| compound | symmetry | functional | result |
|---|---|---|---|
| monoclinic Mn₂Pd₈Sn | C2/m, #12 | r2SCAN | Fermi-level DOS including spin-orbit effects 0.34 per eV per atom |
| tetragonal SrPdCuSn₂ | I4̄m2, #119 | r2SCAN | Fermi-level DOS including spin-orbit effects 0.45 per eV per atom |
| Sr2PdAu3Bi4 | P-4m2 | r²SCAN+rVV10 | Fermi-level DOS including spin-orbit effects 0.27 per eV per atom |
| La2Ir3AgSn4 | P-4m2 | r2SCAN | Fermi-level DOS including spin-orbit effects 0.54 per eV per atom |
| tetragonal La₂AuAl | P4/mmm, #123 | r2SCAN | Fermi-level DOS including spin-orbit effects 0.75 per eV per atom |
| monoclinic TlMnGeSe₃ | P2₁/m, #11 | r²SCAN+rVV10 | Fermi-level DOS including spin-orbit effects 0.33 per eV per atom |
| trigonal TaCrGaC | P3̄m1, #164 | r2SCAN | Fermi-level DOS including spin-orbit effects 0.32 per eV per atom |
| Y2RuAu | Fm-3m | r2SCAN | Fermi-level DOS including spin-orbit effects 0.56 per eV per atom |
| hexagonal SrSn₂ | P6₃mc, #186 | r2SCAN | Fermi-level DOS including spin-orbit effects 0.07 per eV per atom |
| Y2NiPt3Al2 | P3m1 | r2SCAN | Fermi-level DOS including spin-orbit effects 0.51 per eV per atom; atomization energy per atom with SOC 5.49 eV atom⁻¹ |
| tetragonal Ba₄IrAu | I4/mcm, #140 | r2SCAN | Fermi-level DOS including spin-orbit effects 0.51 per eV per atom |
| cubic Bi₄Mn₆O₁₉ | I23, #197 | r²SCAN+U | Fermi-level DOS including spin-orbit effects 0.35 per eV per atom |
| HgInCl | I4/mmm | r²SCAN+rVV10 | Fermi-level DOS including spin-orbit effects 0.07 per eV per atom |
| monoclinic IrBr₃Cl | Cc, #9 | r²SCAN+rVV10 | Fermi-level DOS including spin-orbit effects 0.46 per eV per atom |
| orthorhombic CaLa₃Ir₂ | Ibam, #72 | r2SCAN | Fermi-level DOS including spin-orbit effects 0.65 per eV per atom; atomization energy per atom with SOC 5.01 eV atom⁻¹ |
| tetragonal Sr₂Pd₃AuGa₄ | P4̄m2, #115 | r2SCAN | Fermi-level DOS including spin-orbit effects 0.48 per eV per atom |